DFT results

crystal & symmetry & expt. & method & result \\
\hline
scheelite-type CaMoO4 & I41/a & static permittivity 10.8 (ceramic, at microwave frequency) & PBE0 & ε(0) 11.1 \\
CHf3NP & No. 164 & - & r²SCAN & N(EF) with SOC 0.24 per eV per atom; cohesive energy Ec including the spin-orbit interaction 7.05 eV atom⁻¹ \\